DFT results

## A7 P (R-3m), at 300 K
r2SCAN+rVV10 results
median speed (heat carriers along the worst direction): 2.3 km/s
median lifetime (heat carriers along the worst direction): 9.7 ps

## C₂₆H₂₂Br₂N₂O₄ (P1̄, #2)
r2SCAN+rVV10 results
field gradient Vzz (N): -7.56 ×10²¹ V/m²
field gradient's asymmetry (N): 0.16
quadrupole coupling size (N): 3.74 MHz
highest NQR line (N): 2.95 MHz
field gradient Vzz (Br): 73.2 ×10²¹ V/m²
field gradient's asymmetry (Br): 0.07

## baddeleyite-type TiO₂, n-type carriers
HSE06 + spin-orbit coupling results
Seebeck coefficient at 600 K (doping 1e+18 per cm³): -814 μV/K
Seebeck coefficient at 600 K (doping 1e+19 per cm³): -616 μV/K
Seebeck coefficient at 600 K (doping 1e+20 per cm³): -418 μV/K
Seebeck coefficient at 600 K (doping 1e+21 per cm³): -225 μV/K

## α-SnWO₄(110), O termination above O, O, W and O
r2SCAN results
surface energy: 0.5 J/m²